AlNi₃Sc₂ (P6₃/mmc) | r²SCAN | C11: 258 GPa | C12: 65.7 GPa | C13: 83.8 GPa | C33: 249 GPa | C44: 38.8 GPa
AlMg₂NaS₄ (I-42m), (100) surface plane, 15.0 Å thick | HSE06 | surface energy: 0.8 J/m²